Formula	Space group	Theory	zz component of the B electric-field-gradient tensor in its principal axis system [×10²¹ V/m²]	Size of the B NMR quadrupolar coupling CQ [MHz]	Highest pure quadrupole resonance frequency of boron [MHz]
Ir₅RhMg₂B₂	P4/mbm, No. 127	DFT (r2SCAN)	0.45	0.443	0.225